First-principles data

[DFT (r2SCAN)] Ti12O23 (space group C2/m) (remark: the magnetic order is undecided): net magnetic moment = 1.44 μB/formula unit
[OFR2] DyFe3B2 (space group P6/mmm) (remark: another spin order may be lower): net magnetic moment = 7.99 μB/formula unit
[r2SCAN+rVV10] CsAsBr4 (space group P2_1/c): net magnetic moment = 0.00 μB/formula unit
[r2SCANh] Ruddlesden–Popper Sr3Ti2O7 (space group I4/mmm): net magnetic moment = 0.00 μB/formula unit
[DFT (PBE)] ZnCo2S4 (space group Fd-3m): net magnetic moment = 0.00 μB/formula unit
[DFT (r2SCAN)] V2Mn4Al3 (space group I4/mmm): net magnetic moment = 0.00 μB/formula unit
[DFT (r2SCAN)] NiTi2O5 (space group Cmcm): net magnetic moment = 0.00 μB/formula unit
[r2SCAN+U] K3CdPu2O9 (space group Cm): net magnetic moment = 1.00 μB/formula unit
[DFT (LDA)] Fe3Co2PtNi2 (space group Fmmm) (remark: another spin order may be lower): net magnetic moment = 12.58 μB/formula unit
[r2SCAN+U+rVV10] CuGa3O5 (space group P2_1/m): net magnetic moment = 0.00 μB/formula unit
[DFT (r2SCAN)] Ti5Fe4In (space group P4/mmm): net magnetic moment = 1.70 μB/formula unit
[r2SCAN+rVV10] Na4SnSe4 (space group P-42_1c): net magnetic moment = 0.00 μB/formula unit
[r2SCAN+U+rVV10] V3Cl8 (space group C2/m): net magnetic moment = 7.00 μB/formula unit
[DFT (PBEsol)] dimanganese phosphide (Mn2P) (space group P-62m): net magnetic moment = 0.82 μB/formula unit
[r2SCAN+rVV10] Rb2SrPaS4 (space group P2/m): net magnetic moment = 1.00 μB/formula unit
[LDA+U] Ca3MnO4 (space group C2/m) (remark: other calculations of this phase find no net moment): net magnetic moment = 5.00 μB/formula unit
[DFT (r2SCAN)] CuHfTiS4 (space group Imma): net magnetic moment = 0.1 μB/formula unit
[r2SCAN+rVV10] MgAuZn (space group Pnma): net magnetic moment = 0.00 μB/formula unit
[DFT (r2SCAN)] NaBaSb (space group P-62m): net magnetic moment = 0.00 μB/formula unit
[r2SCAN+U] CoTiSbO6 (space group Cmm2): net magnetic moment = 0.00 μB/formula unit
[DFT (r2SCAN)] Cu2Cr3TaS8 (space group R-3m) (remark: not the ground state): net magnetic moment = 8.98 μB/formula unit
[r2SCAN+U] NiPtRhO6 (space group P-31c): net magnetic moment = 1.00 μB/formula unit
[DFT (r2SCAN)] SrCr2V2O8 (space group P1) (remark: another spin order may be lower): net magnetic moment = 8.00 μB/formula unit
[DFT (r2SCAN)] dilead trioxide (Pb2O3) (space group P6_3): net magnetic moment = 0.00 μB/formula unit
[r2SCAN+rVV10] CsNaZr5Ni4Cu2Sn6 (space group P3m1): net magnetic moment = 0.00 μB/formula unit
[DFT (r2SCAN)] Mo2PtNiSi2 (space group F-43m) (remark: another spin order may be lower): net magnetic moment = 2.49 μB/formula unit
[DFT (r2SCAN)] CaAuP (space group P6_3/mmc): net magnetic moment = 0.00 μB/formula unit
[DFT (r2SCAN)] PtTi8As4Te8 (space group R-3m): net magnetic moment = 0.00 μB/formula unit
[DFT (r2SCAN)] V6GeSi (space group Pm-3) (remark: the magnetic order is undecided): net magnetic moment = 1.4 μB/formula unit
[DFT (r2SCAN)] Li10Ti2Ag7 (space group I4/mmm): net magnetic moment = 0.00 μB/formula unit
[DFT (r2SCAN)] HgNiO2 (space group R-3m): net magnetic moment = 0.00 μB/formula unit
[r2SCAN+U+rVV10] KSrCoBr5 (space group C2/c): net magnetic moment = 0.00 μB/formula unit